First-principles data

[GLLB-SC] tetragonal PbTiO3 (P4mm): calculated minimum direct band gap = 3.658 eV
[r2SCAN meta-GGA] ScAl (Cmcm): modulus of rigidity = 45 GPa, modulus of elasticity in tension = 113 GPa
[r2SCAN+D3(BJ)] SnSSe (Cm), sheet, 1 layer: cleavage energy Ecl = 0.29 J m⁻²
[PET-OMat-S (machine-learned potential)] AgCuIn (F-43m): lowest optical phonon frequency at Γ (imaginary shown as negative) = 105.5 cm-1
[HSE06 hybrid DFT] Hg4Sb4O5Br6 (P21/c): calculated band gap = 3.30 eV
[r2SCAN meta-GGA] Ca3BN4 (P4/mmm): crystal density = 2.75 g/cc, cohesion energy = 5.06 eV atom⁻¹, DOS at EF = 0.26 per eV per atom
[PET-OMAD-S (machine-learned potential)] Ba2AlGaSi2H2 (Cm): mean atomic volume = 20.2 Å³ per atom
[a learned potential, on a structure that the potential relaxed and DFT didn't] Li5Cu3Sb (P-3): volume after relaxation with a machine-learning interatomic potential instead of DFT = 15.18 Å³ per atom, MLFF formation energy E_form of the MLFF-optimised structure without DFT re-optimisation = -0.233 eV atom⁻¹, ΔE_MLIP vs. competing phases (MLIP-relaxed, not DFT-relaxed) = 99 meV/atom